* tetragonal BaAu₂AgGa (I4̄m2, no. 119), neutral gold vacancy, supercell of 25 atoms: HISS DOS within ~0.4 eV of EF 0.394 states/eV per atom